CrTi5P6O24 (P1, triclinic) by r²SCAN+U → stiffness matrix element C11 195 GPa, stiffness matrix element C12 121 GPa, stiffness matrix element C13 118 GPa, stiffness matrix element C22 220 GPa, stiffness matrix element C23 125 GPa, stiffness matrix element C33 229 GPa
V2TaTe6 (C2/m, monoclinic) by r²SCAN+rVV10 → ΔH_f -0.45 eV/atom
Zr5GeBi2 (Pbam, orthorhombic) by DFT-r2SCAN → density of states at the Fermi energy 0.63 per eV per atom
Mn4Li8O11 (P1, triclinic) by r²SCAN+U → electron effective mass m* along a direction tilted 19° from the reciprocal axis a* 21 mₑ, effective mass m_n* for electrons 18° away from the c axis 44 mₑ